Computed values

Within r2SCAN, trigonal Pd12La2Sb7 (space group P-3, trigonal) is found to have a bandgap calculated with spin–orbit coupling (SOC) of 0.00 eV.
Pt3As2 (space group Ibam) was studied in HSE06, where its bandgap calculated with spin–orbit coupling (SOC) equals 0.00 eV.
tetragonal Pt15Mn4Hf (space group P4/mmm, tetragonal) was studied in r2SCAN, where its bandgap calculated with spin–orbit coupling (SOC) equals 0.00 eV.
monoclinic Pt2Te3S (space group C2/m, monoclinic) was studied in HSE06, where its bandgap calculated with spin–orbit coupling (SOC) equals 0.00 eV.
Within r2SCAN, UMnB4 (space group Pbam) is found to have a bandgap calculated with spin–orbit coupling (SOC) of 0.00 eV.
A chemically disordered alloy of Cu0.35Ag0.65GaTe2 (space group I-42d, tetragonal) was studied in HSE06, where its bandgap calculated with spin–orbit coupling (SOC) equals 1.07 eV and its calculated bowing constant of the band gap equals 0.21 eV.
Within r2SCAN, tetragonal SnHfRh2 (space group I4/mmm, tetragonal) is found to have a bandgap calculated with spin–orbit coupling (SOC) of 0.00 eV.
Within HSE06, orthorhombic Sn8TiGeO20 (space group Cmm2, orthorhombic) is found to have a bandgap calculated with spin–orbit coupling (SOC) of 3.05 eV, a theoretical density of 6.65 g/cm3 and an energy above the lowest-energy combination of other phases of 23 meV per atom.
Within r2SCAN+rVV10, orthorhombic Th2TlSe6 (space group Immm, orthorhombic) is found to have a bandgap calculated with spin–orbit coupling (SOC) of 0.00 eV.
Within HSE06, rhombohedral SnCdSbAs (space group R3m, rhombohedral) is found to have a bandgap calculated with spin–orbit coupling (SOC) of 0.00 eV.
Within r2SCAN, monoclinic IrFe3P8 (space group P2/m, monoclinic) is found to have a bandgap calculated with spin–orbit coupling (SOC) of 0.00 eV.
Within HSE06, tetragonal Cu4MgSb2 (space group P42/mnm, tetragonal) is found to have a bandgap calculated with spin–orbit coupling (SOC) of 0.00 eV.
rhombohedral SnRh3Mg3 (space group R-3m, rhombohedral) was studied in r2SCAN, where its bandgap calculated with spin–orbit coupling (SOC) equals 0.00 eV.
Within r2SCAN+rVV10, monoclinic SnAuBaTe3 (space group P21/m, monoclinic) is found to have a bandgap calculated with spin–orbit coupling (SOC) of 0.00 eV.
ZrRuRhIn (space group F-43m) was studied in HSE06, where its bandgap calculated with spin–orbit coupling (SOC) equals 0.00 eV.
Within r2SCAN+rVV10, Ba5Te4I (space group Immm) is found to have a bandgap calculated with spin–orbit coupling (SOC) of 0.00 eV.
MgV2Pt9 (space group P4/mmm) was studied in r2SCAN, where its bandgap calculated with spin–orbit coupling (SOC) equals 0.00 eV.
monoclinic TaInSe4 (space group C2/m, monoclinic) was studied in r2SCAN+rVV10, where its bandgap calculated with spin–orbit coupling (SOC) equals 0.00 eV.
Within r2SCAN, tetragonal Au2PuSi2 (space group I4/mmm, tetragonal) is found to have a bandgap calculated with spin–orbit coupling (SOC) of 0.00 eV.
NiIr2Cu (space group C2/m) was studied in r2SCAN, where its bandgap calculated with spin–orbit coupling (SOC) equals 0.00 eV.
ScWMn4 (space group F-43m) was studied in r2SCAN, where its bandgap calculated with spin–orbit coupling (SOC) equals 0.00 eV.
A chemically disordered alloy of AgGa0.733Rh0.267O2 (space group R-3m, rhombohedral) was studied in HSE06, where its bandgap calculated with spin–orbit coupling (SOC) equals 1.99 eV and its calculated bowing constant of the band gap equals 1.59 eV.
Within HSE06, AgSn2Se4 (space group Fd-3m) is found to have a bandgap calculated with spin–orbit coupling (SOC) of 0.00 eV.
orthorhombic YLa3Sb2 (space group Ibam, orthorhombic) was studied in r2SCAN+rVV10, where its bandgap calculated with spin–orbit coupling (SOC) equals 0.00 eV.